Simulation summary

formula  symmetry  case  method  remark  result
NaLiSc2F8  Cmmm, no. 65  -  DFT-HSE06  -  calculated band gap 8.5 eV
(011)-oriented Na13Pb2 surface  P-1, no. 2  -  DFT-r2SCAN  -  work function 2.6 eV
V3SiC  Cmcm, no. 63  -  DFT-r2SCAN  -  shear modulus 125 GPa; Young's modulus 317 GPa
Tl4Bi3SbSe8  R-3m, no. 166  -  r2SCAN+rVV10  -  electrons per atom (filled shells, Tl 6s) 1.9; band centre from the valence band top (filled shells, Tl 6s) -5.10 eV; electrons per atom (filled shells, Tl 6p) 1.0; electrons per atom (filled shells, Bi 6s) 2.0; band centre from the valence band top (filled shells, Bi 6s) -10.76 eV; electrons per atom (filled shells, Bi 6p) 2.3
BeFeF5  Pnma, no. 62  -  r2SCAN+U  -  field gradient Vzz (Be) -0.021 ×10²¹ V/m²; field gradient's asymmetry (Be) 0.58; quadrupole coupling size (Be) 0.026 MHz; highest NQR line (Be) 0.014 MHz; field gradient Vzz (Fe) 0.178 ×10²¹ V/m²; field gradient's asymmetry (Fe) 0.29
CsScSeTe  R3m, no. 160  -  optB88-vdW  -  volume 32 Å³ per atom
Sc3InP  Pm-3m, no. 221  -  DFT-r2SCAN  -  volume 23 Å³ per atom
RuPS  P21/c  electrons  r2SCAN + spin-orbit coupling  The undoped crystal's own electrons and holes change the coefficient by 10 μV/K or more up to 10¹⁸ per cm³ at 600 K and up to 10¹⁹ at 900 K, and the second set's often at heavier doping and lower temperature too. Those values, of which some even have their sign reversed, hang on the gap, and on giving electrons and holes the same relaxation time. r2SCAN usually makes a gap too narrow. HSE06 gives these bands a gap of 1.23 eV  Seebeck coefficient at 900 K (doping 1e+18 per cm³) 37 μV/K; Seebeck coefficient at 900 K (doping 1e+19 per cm³) -296 μV/K; Seebeck coefficient at 900 K (doping 1e+20 per cm³) -358 μV/K; Seebeck coefficient at 900 K (doping 1e+21 per cm³) -177 μV/K
Al3InPAsSb2  Amm2, no. 38  -  PBEsol+D3(BJ)-ATM  -  bulk modulus 65 GPa
Pt4Pd6LiNi  I4/mmm  -  MACE-MPA-0 (machine-learned potential)  -  lowest optical phonon at the zone centre (negative if imaginary) 58.97 cm⁻¹
AuAg3  I4/mmm  -3% biaxial strain in the (001) plane  DFT-r2SCAN  -  lowest optical phonon at the zone centre (negative if imaginary) 85.91 cm⁻¹
Sc3Te2Se  C2/m  -  DFT-r2SCAN  -  elastic constant (C44) 53.8 GPa; elastic constant (C55) 53.0 GPa; elastic constant (C66) 36.7 GPa; elastic constant (C15) -20.0 GPa; elastic constant (C25) 19.8 GPa; elastic constant (C35) 0.3 GPa